Calculated properties

With DFT (r2SCAN), we obtain for primitive tetragonal B₄LuRh₄ a net moment of 0.00 μB/formula unit. Calculations on AcAgTe₂ (space group P4̄2₁m) with r2SCAN+rVV10 yield a total spin moment per formula unit of 0.00 μB. With DFT (r2SCAN), we obtain for AgO₈P₂Rh (space group C2/m) (remark: doubtful; another spin order may be lower) a total magnetic moment of 0.87 μB/formula unit. With r2SCAN+rVV10, we obtain for Al₂As₂K₂O₇ (space group P3̄m1) a total magnetic moment per formula unit of 0.00 μB.